First-principles data

LAK predicts that BaPdTe (F-43m) has a volume of the conventional unit cell of 391.7 Å³, a number of atoms in the cell of 12 and a volume per atom of 32.64 Å³.
rev-vdW-DF2 predicts that HgCl2 (mercury(II) chloride) (Pnma) has a cell volume of 330.6 Å³ and a number of formula units Z of 4.
r²SCAN predicts that rock-salt TaC (Fm-3m) has a cell volume V (Z = 4) of 88.83 Å³.
r²SCAN gives ScAsO4 (scandium arsenate) (Cmmm) a cell volume of 127.3 Å³ and a number of atoms in the cell of 12.